Q: What does r2SCAN+rVV10 give for AgNb2S4 [P3m1]?
A: The spin polarisation at Fermi level is -10 %.